Simulation summary

With r²SCAN, we obtain for the (010) surface plane of Sn2Ta (Fddd, orthorhombic) (a half-occupied layer of Ta2Sn2 termination above Sn) a work function φ of 4.15 eV.

Calculations on C2InNb4Se (P-6m2, hexagonal) with r²SCAN yield a shear modulus G of 98.3 GPa, an elastic modulus of 248 GPa, a ν of 0.26, a D_calc of 8.00 g/cm3, a B of 172 GPa and a universal anisotropy index A^U of 0.23.

With r2SCAN shifted to the HSE06 gap, we obtain for AsHNa2 (I4mm, tetragonal) a refractive index for 589 nm light polarised normal to the c axis of 2.56 and a refractive index n in the crystallographic c direction at λ = 589 nm of 2.14.

Calculations on Cu4Si4YZr (P4/mmm, tetragonal) with MACE-MPA-0 (machine-learned potential) yield a formation enthalpy of -0.53 eV atom⁻¹.

With LDA, we obtain for NbSe3 (P21/m, monoclinic) an elastic stiffness c33 of 115 GPa, an elastic stiffness c44 of 35.8 GPa and an elastic stiffness c66 of 17.6 GPa.

With r²SCAN, we obtain for Ba3Sr3B2P2O6 (P-6m2) a mean electronic dielectric constant ε∞ of 4.567, a directionally averaged long-wavelength refractive index of 2.137 and a birefringence (ne − no) of -0.056.

Calculations on B2Er3Ni13 (P6/mmm, hexagonal) with r²SCAN yield a Bader partial charge averaged over Er sites of 1.64 e, a Bader partial charge averaged over Ni sites of -0.33 e and a Bader partial charge averaged over B sites of -0.33 e.

With r2SCAN+rVV10, we obtain for As14Se12Te74 glass (remark: a learned potential made the glass) a harmonic heat capacity at 100 K of 0.179 J/(g K), a harmonic heat capacity at 150 K of 0.198 J/(g K), a harmonic heat capacity at 200 K of 0.206 J/(g K), a harmonic heat capacity at 250 K of 0.210 J/(g K), a harmonic heat capacity at room temperature of 0.212 J/(g K) and a harmonic heat capacity at 400 K of 0.215 J/(g K).

Calculations on a substitutional silicon impurity at the gallium site (Si_Ga) in Ga2Ru (Fddd, orthorhombic) (at the chemical potential limit most favorable to the defect) with r2SCAN with HSE06 band edges yield a formation energy E_f of the defect with charge +1 for a Fermi level at the top of the valence band of 0.20 eV and a formation energy E_f of the defect with charge 0 for a Fermi level at the top of the valence band of 0.77 eV.

Calculations on BaH4O8P2 (Pccn, orthorhombic) with r²SCAN yield an O 2p electron count per atom (filled states) of 5.1 and a centroid of the occupied O 2p PDOS (E_VBM = 0) of -2.59 eV.

With r²SCAN, we obtain for AlBeNa3O8Si2 (P21212, orthorhombic) (at T = 600 K) a phonon frequency below which 50% of the heat is carried of 62 cm⁻¹ and a phonon frequency below which 90% of the heat is carried of 392 cm⁻¹.

With r2SCAN+rVV10, we obtain for CaIn2Sb (I-4m2) an In 5s electron count per atom (filled states) of 1.5, a DOS-weighted average of E − EF over occupied In 5s states of -4.69 eV, an In 5p electron count per atom (filled states) of 2.0, a DOS-weighted average of E − EF over occupied In 5p states of -3.04 eV, a Sb 5s electron count per atom (filled states) of 1.7 and a DOS-weighted average of E − EF over occupied Sb 5s states of -8.93 eV.